crystal  theory  result
LaOBr/BiITe van der Waals heterostructure  HSE06 with r2SCAN's spin-orbit shift  calculated band gap of LaOBr 5.54 eV
SnSe2/BiTeCl van der Waals heterostructure  HSE06 with r2SCAN's spin-orbit shift  calculated band gap of SnSe2 1.45 eV
MoSi2N4/BiClTe van der Waals heterostructure  HSE06 with r2SCAN's spin-orbit shift  calculated band gap of MoSi2N4 2.40 eV